Calculated properties

[r²SCAN+U] ZnIn2VO6 (No. 1) (remark: without LO-TO splitting): ω_max(Γ) = 712 cm^-1